| Formula | Space group | Method | Result |
|---|---|---|---|
| Ga6Sb5Se6 | P2, #3 | r2SCAN+D4 | cell volume V 2016 Å³; number of atoms in the cell 68 |
| TiSiC2 | P-4m2, #115 | DFT (PBE) | unit cell volume 47.49 Å³; number of atoms in the cell 4; volume per atom 11.87 Å³ |
| TiZrO4 | I4_1/amd, #141 | PET-OMat-S (machine-learned potential) | conventional cell volume 301.9 Å³; number of atoms in the cell 24 |
| Sm7Rh3 | P63mc | r2SCAN meta-GGA | unit cell volume (Z = 2) 542.0 Å³; volume per atom 27.10 Å³ |
| Al3TaTi2 | P4/mmm, #123 | DFT-LDA | unit-cell volume 93.49 Å³; number of formula units Z 1 |
| PrKSiSe4 | P2_1, #4 | r2SCAN+rVV10 | unit cell volume 398.9 Å³; number of atoms in the cell 14; volume per atom 28.49 Å³ |
| NaMnF4 | P21/c | DFT (PBE) | volume of the conventional unit cell (Z = 2) 162.7 Å³ |
| Sm2CF2 | P-3m1 | r2SCAN meta-GGA | unit cell volume 79.70 Å³; number of formula units Z 1 |
| SnCuF7 | Imma, #74 | r2SCAN meta-GGA | conventional cell volume 520.9 Å³; number of formula units Z 4 |
| rocksalt MgTe | - | DFT-LDA | unit cell volume 207.0 Å³; number of atoms in the cell 8 |
| AgRbCs2F6 | Fm-3m, #225 | PBE+D4 | volume of the unit cell (Z = 4) 866.6 Å³ |
| ReMnF6 | R-3, #148 | r2SCAN+U | unit cell volume (hexagonal axes) 333.1 Å³; number of formula units Z 3 |
| Ga5Al3As8 | Cm, #8 | DFT (PBE) | cell volume 757.4 Å³; number of atoms in the cell 32 |
| β-NaFeO2-type FeLiO2 | - | r2SCAN meta-GGA | unit cell volume 174.7 Å³; number of formula units Z 4 |
| Ta2Ba3O8 | R-3m, #166 | r2SCAN meta-GGA | cell volume V (hexagonal axes) 681.7 Å³; number of formula units Z 3 |
| VO | Cmcm, #63 | r2SCAN+U | cell volume V (8 atoms) 79.84 Å³ |
| GaRuNi14 | Amm2, #38 | r2SCAN meta-GGA | cell volume V 350.7 Å³; number of atoms in the cell 32; volume per atom 10.96 Å³ |
| GeSi2As3 | Cm, #8 | r2SCAN+rVV10 | cell volume V 559.0 Å³; number of formula units Z 4 |
| MgScAu2 | P63/mmc | r2SCAN meta-GGA | volume of the unit cell (8 atoms) 153.8 Å³; volume per atom 19.23 Å³ |
| PdGeSe4 | P2/m, #10 | rVV10 | volume of the conventional unit cell (Z = 1) 138.1 Å³; volume per atom 23.02 Å³ |
| Li4Cs2Br5Cl | I-42m, #121 | TM | cell volume V (24 atoms) 670.5 Å³; volume per atom 27.94 Å³ |
| SnSr3Te4 | Cmmm, #65 | HSE06 hybrid DFT | unit cell volume (Z = 2) 583.8 Å³ |
| Cd3S2Se | P3m1, #156 | Stillinger-Weber (force field) | unit cell volume (6 atoms) 154.6 Å³ |
| RaBaHf2O6 | Fm-3m | r2SCAN meta-GGA | cell volume (Z = 4) 592.0 Å³; volume per atom 14.80 Å³ |
| In2WO6 | Pbcn | r2SCAN meta-GGA | volume of the conventional unit cell 436.3 Å³; number of formula units Z 4; volume per atom 12.12 Å³ |
| Cu2SiSe3 | Cc, #9 | AM05 | cell volume 505.5 Å³; number of atoms in the cell 24 |
| FeAuF6 | R-3 | r2SCANh | unit cell volume (hexagonal axes, 24 atoms) 323.9 Å³ |
| Nb2ScN3 | C2/m, #12 | r2SCAN meta-GGA | cell volume 260.4 Å³; number of formula units Z 4 |
| Rb2P3N3 | Fmmm, #69 | r2SCAN meta-GGA | unit cell volume 813.7 Å³; number of atoms in the cell 32; volume per atom 25.43 Å³ |
| Al6GaCuLa2 | P4mm, #99 | r2SCAN meta-GGA | volume of the unit cell 201.0 Å³; number of formula units Z 1; volume per atom 20.10 Å³ |
| GaAl4N5 | I-4m2 | HSE06 hybrid DFT | unit cell volume 211.8 Å³; number of formula units Z 2 |
| eta-Sn4Au | Ccce, #68 | r2SCAN+SOC | conventional cell volume 508.0 Å³; number of atoms in the cell 20 |